compound; space group; method; remark; result
delafossite CuFeO2; R-3m; r²SCAN+D3; in its own antiferromagnetic order; net moment 0.00 μB/formula unit
rhombohedral LaOF; -; r²SCAN+rVV10; -; net moment 0.00 μB/formula unit
Mn6Co5Ge; Cmmm; r²SCAN; -; net moment 26.54 μB/formula unit
Sr2Ge2SeS3; P21; r²SCAN; -; net moment per formula unit 0.00 μB
AgNi2VS4; P-42m; PBEsol; other calculations of this phase find no net moment; total magnetic moment 1.60 μB per formula unit
Sc12Co6Pb; Im-3; r²SCAN; -; magnetic moment per formula unit 0.43 μB
Tb2Rh3Si5; C2/c; r²SCAN; 4f moments left out; magnetic moment per formula unit 0.00 μB
Pb11CdSn4Te16; Cm; HSEsol; -; magnetic moment per formula unit 0.00 μB
SrAcTl2; Amm2; r²SCAN; -; magnetic moment 0.00 μB per formula unit
MoGeSi; P4/nmm; r²SCAN; -; net magnetisation 0.00 μB per formula unit
orthorhombic Sc2Mo3O12; -; r²SCAN; -; net magnetisation per formula unit 0.00 μ_B
Ba2Au7Pb12; P-3; r²SCAN; -; total spin moment per formula unit 0.00 μB